DFT results

## Zn5O4F2 [Pmn2_1, #31]
DFT-r2SCAN results
calculated electronic band gap: 1.40 eV

## AgIrF5 [C2/c]
DFT-r2SCAN results
electron effective mass along a: 7.2 m_0
electron effective mass me* along the b direction: 10 m_0

## alpha-Al2O3 [R-3c], Ca on Al's site next to Ca on Al's site
DFT-r2SCAN results
association energy for Ca_Al⁰ + Ca_Al⁰ -> (Ca_Al-Ca_Al)⁰ (isolated defects minus complex): 0.43 eV
association energy for Ca_Al⁻¹ + Ca_Al⁰ -> (Ca_Al-Ca_Al)⁻¹ (isolated defects minus complex): 0.42 eV
association energy for Ca_Al⁻¹ + Ca_Al⁻¹ -> (Ca_Al-Ca_Al)⁻² (isolated defects minus complex): -0.39 eV

## hexagonal LaCl3 [P63/m], electrons
r²SCAN + spin-orbit coupling results
remark: The electrons are so heavy that they may hop rather than move in bands, which the calculation assumes
maximum power factor divided by relaxation time at 300 K: 1.8 ×10¹⁰ W/(m K² s)
maximum power factor divided by relaxation time at 600 K: 1.5 ×10¹⁰ W/(m K² s)
maximum power factor divided by relaxation time at 900 K: 1.2 ×10¹⁰ W/(m K² s)

## Mg10In6Ga [P-31m]
DFT-r2SCAN results
Drude plasma frequency: 5.64 eV
Fermi-surface rms average of vF: 8.21 ×10⁵ m/s
interconnect figure of merit ρλ: 13.6 ×10⁻¹⁶ Ω m²
minimum plasma energy ħω_p: 5.60 eV
maximum plasma frequency: 5.72 eV
electrical resistivity times electron mean free path (ρ·λ) for transport along the best axis: 13.4 ×10⁻¹⁶ Ω m²

## NaCdI3 (sodium cadmium iodide) [R-3, #148]
DFT-PBEsol results
volumetric mass density: 4.812 g/cc
average nearest-neighbor distance: 2.993 Å
unit cell dimension a: 7.617 Å
unit-cell edge length c: 21.27 Å
⟨dNN⟩ (I site, 4-fold coordination): 3.082 Å

## Ca2Au6Si3 (calcium gold silicide) [P-62m, #189]
DFT-r2SCAN results
remark: metallic, and in good metals electrons carry most of the heat
bulk-to-shear modulus ratio: 3.30
P-wave velocity VP: 3.56 km/s
shear sound velocity: 1.65 km/s
average speed of sound: 1.86 km/s
Debye temp.: 205 K
glass limit of κ_lat: 0.52 W/m·K

## MgS2O7 [P-1]
r²SCAN+U, scaled to measurement results
Mn²⁺ luminescence energy from r2SCAN+U: 2.01 eV

## Ba3Sc2O7 (barium scandium oxide) [I4/mmm, #139], (001) face, outermost layer O, subsurface Ba
DFT-r2SCAN results
O magnetic moment (topmost sites, within atomic spheres): 0.45 μ_B

## MnTiSe4 [P2/m]
r²SCAN+rVV10 results
Mn atomic magnetic moment μ(Mn): 3.24 μ_B
Ti atomic magnetic moment μ(Ti): 0.09 μ_B

## intermetallic Co3Rh4Pt [P4/mmm, #123]
DFT-r2SCAN results
magnetization M: 1.19 μ_B/atom

## intermetallic Zr3Ni4Bi4 [I-42m, #121]
r²SCAN shifted to the HSE06 gap results
n(0): 4.39
high-frequency dielectric constant: 19.2
n(589 nm): 5.54
optical birefringence (λ → ∞): 0.053
Δn(589 nm): 1.064
direct-transition absorption onset at α = 1 × 10⁴ cm⁻¹: 1.34 eV